Computed values

amorphous 69.5Al2O3·30.5SiO2 by r²SCAN+rVV10 (remark: a learned potential made the glass) -> dens. 3.046 g/cm3, tensile modulus 135.633 GPa, ⟨CN_cation⟩ 4.509, mean nearest-neighbour bond distance 1.784 Å, formation energy -3.151 eV per atom
KBa3Sr4Ta2V6O24 (No. 166) by DFT (r2SCAN) -> crystallographic density Dx 6.35 g/cm3, atomization energy per atom 6.18 eV per atom, total density of states (TDOS) at EF 0.35 per eV per atom
Sr2Ni3O8 (No. 12) by hybrid DFT (HSE06) -> crystallographic density Dx 5.120 g/cm3, ⟨dNN⟩ 1.930 Å, a-axis lattice constant 11.51 Å, lattice parameter b 5.785 Å, lattice parameter c 4.941 Å, cell angle beta (conventional cell) 109.1 °
Fe62Mo7Si10B21 amorphous alloy by DFT (r2SCAN) (remark: a learned potential made the glass) -> mass density ρm 7.18 g/cm3
Na4Li11Sr8CuSi8O32 (No. 82) by DFT (r2SCAN) -> crystallographic density Dx 3.73 g/cm3, E_compound − E_competing phases 38 meV atom⁻¹, atomization energy per atom 5.41 eV per atom
HfMnNi6 (No. 194) by DFT (r2SCAN) -> crystallographic density Dx 10.17 g/cm3, E_compound − E_competing phases 82 meV atom⁻¹, atomization energy per atom 4.96 eV per atom, total density of states (TDOS) at EF 0.45 per eV per atom
Bi8HgGe7Se20 (No. 156) by r²SCAN+rVV10 -> crystallographic density Dx 7.04 g/cm3, E_compound − E_competing phases 45 meV atom⁻¹, atomization energy per atom 3.19 eV per atom
LiLa(CO3)2 (No. 15) by r²SCAN+rVV10 -> crystallographic density Dx 3.95 g/cm3, E_compound − E_competing phases -37 meV atom⁻¹, atomization energy per atom 6.22 eV per atom
Mn2FeCo (No. 12), 2/2 SL by DFT (r2SCAN) -> crystallographic density Dx 9.161 g/cm3, ⟨dNN⟩ 2.331 Å, a-axis lattice constant 17.50 Å, lattice parameter b 2.423 Å, lattice parameter c 7.682 Å, cell angle beta (conventional cell) 90.04 °
K4SiSeS3 (P-43n) by r²SCAN+rVV10 -> crystallographic density Dx 2.32 g/cm3, E_compound − E_competing phases 4 meV atom⁻¹, atomization energy per atom 3.63 eV per atom
Cd(NH2)I (No. 51) by r²SCAN+rVV10 -> crystallographic density Dx 4.60 g/cm3, E_compound − E_competing phases 11 meV atom⁻¹, atomization energy per atom 2.90 eV per atom
Au6ZnSn (No. 12) by DFT (r2SCAN) (remark: elastically unstable) -> crystallographic density Dx 15.4 g/cm3
FeBSe3 (No. 62) by r²SCAN+rVV10 -> crystallographic density Dx 2.95 g/cm3, E_compound − E_competing phases 150 meV atom⁻¹, atomization energy per atom 4.02 eV per atom
ZrTaB4 (No. 191) by DFT (r2SCAN) -> crystallographic density Dx 9.05 g/cm3, E_compound − E_competing phases 13 meV atom⁻¹, atomization energy per atom 7.29 eV per atom, total density of states (TDOS) at EF 0.21 per eV per atom
chalcopyrite CdSiAs2 (No. 122) by rev-vdW-DF2 -> crystallographic density Dx 4.97 g/cm3, E_compound − E_competing phases -30 meV atom⁻¹ [measured: density = 5.12 g/cm³ (chalcopyrite, from lattice constants)]
HfTaAlC (No. 187) by DFT (r2SCAN) -> crystallographic density Dx 10.85 g/cm3, E_compound − E_competing phases 33 meV atom⁻¹, atomization energy per atom 7.07 eV per atom, total density of states (TDOS) at EF 0.33 per eV per atom